Task: estimate the r2SCAN result for K2NaCr3H12 [C2/c].
Answer: stabilisation energy of spiral magnetic order with respect to the lowest-energy collinear order 6.0 meV per magnetic atom